crystal	method	remark	S_vib at T = 300 K [k_B per atom]	zero-point energy [meV per atom]
a-As43Te32Se25	r2SCAN+rVV10	a learned potential made the glass	5.38	23.1
a-Sb26Ge18Se56	r2SCAN+rVV10	a learned potential made the glass	5.16	24.3
a-Al0.49Si0.28Hf0.23O0.823N0.621	r2SCAN+rVV10	a learned potential made the glass	1.72	91.0
a-SiO1.634N0.244	r2SCAN+rVV10	a learned potential made the glass	1.58	106
amorphous 60SnO2-28.9MgO-11.1Ga2O3 (mol%)	r2SCAN+rVV10	a learned potential made the glass	2.27	69.9
a-Si67N17H16 (2.361 g/cm3)	r2SCAN+rVV10	a learned potential made the glass	1.83	100
a-Si0.65La0.35O0.856N0.646	r2SCAN+rVV10	a learned potential made the glass	2.00	89.3
amorphous 38.9Ta2O5-34.7WO3-26.4GeO2 (mol%)	r2SCAN+rVV10	a learned potential made the glass	2.43	74.3
a-Ge31Sb14Se55	r2SCAN+rVV10	a learned potential made the glass	5.00	25.3
amorphous 73.3Al2O3-17.1La2O3-9.5SiO2 (mol%)	r2SCAN+rVV10	a learned potential made the glass	1.88	85.0
a-Ge50Se30Te20	r2SCAN+rVV10	a learned potential made the glass	5.05	24.6
amorphous Ti50Zr50	r2SCAN	a learned potential made the glass	4.32	28.6